First-principles data

At the HSE06 with spin–orbit coupling level, electrons in NaLa(SO4)2 (P-1) (remark: The electrons are so heavy that they may hop rather than move in bands, which the calculation assumes) shows a thermoelectric power at 600 K and a carrier density of 1e+18 cm⁻³ of -819 μV K⁻¹, a thermoelectric power at 600 K and a carrier density of 1e+19 cm⁻³ of -620 μV K⁻¹, a thermoelectric power at 600 K and a carrier density of 1e+20 cm⁻³ of -422 μV K⁻¹ and a thermoelectric power at 600 K and a carrier density of 1e+21 cm⁻³ of -223 μV K⁻¹.
According to r2SCAN meta-GGA, Li2Tl2MgF6 (R-3m) has a formation energy per atom of -2.83 eV per atom.
At the HSE06+D3 level, Li6SrBi2Te (R3m) shows a net magnetic moment μ of 0.00 μ_B/atom.
According to r2SCAN meta-GGA, TiNbGa (P63/mmc) has an atomic volume of 16.2 Å³/atom.
At the HSE06 hybrid DFT level, LaCr6S8 (R-3) shows a computed direct band gap of 0.21 eV.
According to r2SCAN with spin–orbit coupling, mobile electrons in periclase (MgO) has a peak τ-scaled power factor σS²/τ at 300 K of 2.5 ×10¹⁰ W/(m K² s), a peak τ-scaled power factor σS²/τ at 600 K of 7.0 ×10¹⁰ W/(m K² s) and a peak τ-scaled power factor σS²/τ at 900 K of 13 ×10¹⁰ W/(m K² s).
At the r2SCAN meta-GGA level, amorphous Co68B32 (remark: a learned potential made the glass) shows a volumetric mass density of 8.026 g/cm³, a CN_avg of 11.9, a bond length averaged over all bonds of 2.334 Å and an E_form of -0.0226 eV per atom.
According to HSE06 hybrid DFT, CaLaCuSe3 (Cmcm) has a high-frequency dielectric constant ε∞ of 6.59, a n of 2.57, a birefringence magnitude of 0.121, a sub-bandgap reflectance of 0.193 and an electronic polarisability of 23.1 Å³ per formula unit.
According to r2SCAN meta-GGA, AgIn3Ga (Cmce) has a plasma energy of 5.51 eV, an rms band velocity at the Fermi level of 8.58 ×10⁵ m/s, a product of resistivity and mean free path of 15.1 ×10⁻¹⁶ Ω m², a smallest intraband plasma frequency of 5.13 eV, a maximum Drude plasma frequency of 5.83 eV and a best-axis ρλ of 13.5 ×10⁻¹⁶ Ω m².
According to HSE06 hybrid DFT, CsRb2TlBr4 (P2/m) has a computed direct band gap of 4.73 eV, a computed band-gap energy (incl. SOC) of 4.42 eV and a computed SOC-corrected minimum direct gap of 4.46 eV.
According to r2SCAN+U, CsK2PuCl6 (R3) has an opposite-spin valence band edge below the VBM of 1.88 eV and an E_CBM(opposite spin) − E_CBM of 1.68 eV.
At the HSE06 hybrid DFT level, a Mg-on-In substitution (Mg_In) in InGa2N3 (Cmc21) shows an acceptor ionization energy (0/−1) of 0.09 eV and a charge-state transition level (0/−1) under the CBM of 2.07 eV.
According to r2SCAN meta-GGA, Ag2Au4Ga3 (Cmce) has a ⟨q_Bader⟩(Ag) of 0.21 e, a ⟨q_Bader⟩(Au) of -0.59 e and a ⟨q_Bader⟩(Ga) of 0.65 e.
At the G0W0+BSE level, Sr3Ti2SnO9 (P-3m1) (uniaxial strain ∥ [11-20]: -3.6%) shows a binding energy of the first direct exciton of 0.580 eV, a lowest dipole-allowed exciton energy of 4.121 eV and an index of refraction n at a wavelength of 589 nm accounting for electron-hole attraction of 2.265.
At the MACE-MPA-0 (machine-learned potential) level, Y3Co7Ru2 (R-3m) shows a formation energy per atom of -0.14 eV per atom.
According to r2SCAN meta-GGA, Hf2MoHg (Fm-3m) has an atomic volume of 19.4 Å³/atom.